First-principles data

Q: What does r2SCAN give for rhombohedral CsIS$_{3}$ [#160]?
A: The conventional cell volume (hexagonal axes) is 503.6 Å³, the number of atoms in the cell is 15 and the volume per atom is 33.58 Å³.

Task: estimate the optB86b-vdW result for cubic Zn$_{2}$AuHf [#216].
Answer: conventional cell volume (16 atoms) 267.0 Å³

Q: What does MACE-MPA-0 (machine-learned potential) give for HfTiGe2 [Pmma] (remark: doubtful)?
A: The cell volume V is 140.5 Å³ and the number of formula units Z is 2.

Q: What does r²SCAN+U give for tetragonal FeF$_{4}$ [#88]?
A: The unit cell volume is 502.0 Å³ and the number of atoms in the cell is 40.

Q: What does PBE give for Zn3SSeTe [P3m1]?
A: The volume of the unit cell is 145.9 Å³ and the number of atoms in the cell is 6.

Q: What does PBEsol give for tetragonal Ag$_{2}$SrSi$_{2}$ [#139]?
A: The unit cell volume (Z = 2) is 195.4 Å³.

Task: estimate the HSE06 result for cubic InTl$_{3}$F$_{6}$ [#225].
Answer: volume of the unit cell (Z = 4) 838.0 Å³

Task: estimate the PBEsol result for monoclinic Ga$_{2}$Al$_{3}$InN$_{6}$ [#8].
Answer: cell volume (24 atoms) 275.5 Å³

Q: What does r2SCAN give for tetragonal Al$_{5}$CoNi$_{4}$ [#123]?
A: The unit cell volume is 116.4 Å³, the number of formula units Z is 1 and the volume per atom is 11.64 Å³.

Q: What does PBE give for orthorhombic Ag$_{5}$AsS$_{4}$ [#36]?
A: The cell volume is 887.2 Å³ and the number of formula units Z is 4.

Task: estimate the LDA result for hexagonal AlBN$_{2}$ [#187].
Answer: unit cell volume (4 atoms) 42.90 Å³

Task: estimate the r²SCAN+rVV10 result for trigonal PbTl$_{2}$F$_{6}$ [#164].
Answer: unit cell volume 150.6 Å³ and number of atoms in the cell 9

Task: estimate the r2SCAN result for Pd5Ag3 [Cmmm].
Answer: unit cell volume 251.5 Å³ and number of atoms in the cell 16

Task: estimate the r2SCAN result for tetragonal ReCaO$_{4}$ [#88].
Answer: unit cell volume 314.2 Å³ and number of atoms in the cell 24

Task: estimate the rev-vdW-DF2 result for rhombohedral VCl$_{3}$ [#148].
Answer: conventional cell volume (hexagonal axes, Z = 6) 524.1 Å³

Task: estimate the r²SCAN+rVV10 result for tetragonal Ta$_{3}$Ba$_{2}$NaO$_{10}$ [#119].
Answer: unit cell volume (Z = 2) 469.4 Å³

Task: estimate the optB88-vdW result for CSe2 [P42/mnm].
Answer: unit cell volume 180.5 Å³ and number of atoms in the cell 6

Task: estimate the r2SCAN result for cubic Zn$_{4}$AgRh$_{3}$ [#229].
Answer: volume of the conventional unit cell 218.7 Å³ and number of formula units Z 2

Q: What does r2SCAN give for tetragonal PtLiBa [#129]?
A: The unit cell volume is 146.8 Å³ and the number of atoms in the cell is 6.

Q: What does r2SCAN give for monoclinic AgNa$_{2}$PS$_{4}$ [#4]?
A: The unit cell volume (Z = 2) is 365.8 Å³.

Q: What does r²SCAN+rVV10 give for monoclinic RuPdAs$_{2}$Se$_{2}$ [#14]?
A: The unit-cell volume (Z = 2) is 214.6 Å³.

Task: estimate the r²SCAN+D3(BJ) result for tetragonal Ga$_{2}$MgSc$_{3}$ [#123].
Answer: unit-cell volume (Z = 1) 117.2 Å³

Task: estimate the PET-OMAD-S (machine-learned potential) result for cubic RhLiK$_{2}$H$_{6}$ [#225].
Answer: unit cell volume (Z = 4) 473.6 Å³

Q: What does r2SCAN give for rhombohedral Nb$_{4}$B [#166]?
A: The unit cell volume (hexagonal axes) is 241.9 Å³ and the number of formula units Z is 3.

Q: What does PBE give for rhombohedral Ti$_{3}$ZrN$_{4}$ [#166]?
A: The unit cell volume (hexagonal axes) is 245.6 Å³ and the number of formula units Z is 3.

Task: estimate the PBEsol result for Fe9Al2Ga [C2/c].
Answer: conventional cell volume (48 atoms) 545.0 Å³

Q: What does MACE-MPA-0 (machine-learned potential) give for MgCd2ZnO4 [C2/m]?
A: The unit cell volume is 187.3 Å³ and the number of formula units Z is 2.

Task: estimate the HSE06 result for orthorhombic CaBeC$_{2}$O$_{6}$ [#72].
Answer: unit cell volume 419.6 Å³ and number of atoms in the cell 40

Q: What does PBEsol give for V3SiN [Cmcm]?
A: The volume of the unit cell is 221.8 Å³, the number of atoms in the cell is 20 and the volume per atom is 11.09 Å³.

Q: What does r2SCAN give for orthorhombic Al$_{2}$MgO$_{4}$ [#65]?
A: The conventional cell volume (14 atoms) is 143.1 Å³.

Task: estimate the r2SCAN result for tetragonal Cd$_{4}$NaAs$_{3}$ [#123].
Answer: unit cell volume (Z = 1) 204.7 Å³

Q: What does PBEsol give for TaSe2 [P42/mnm]?
A: The unit cell volume (6 atoms) is 135.6 Å³.